Calculated properties

We ran DFT-r2SCAN on Sc$_6$IrP$_2$ (#189) and found that its total spin magnetic moment with spin-orbit coupling is 3.61 μB per formula unit.
When VNiPt (#47) is calculated with DFT-r2SCAN, the total spin magnetic moment with spin-orbit coupling is 0.30 μB per formula unit.
When Y$_6$RhTe$_2$ (#62) is calculated with r2SCAN+rVV10, the total spin magnetic moment with spin-orbit coupling is 0.05 μB per formula unit.
When LaNi4Pt (Cmmm) is calculated with DFT-r2SCAN, the total spin magnetic moment with spin-orbit coupling is 1.78 μB per formula unit.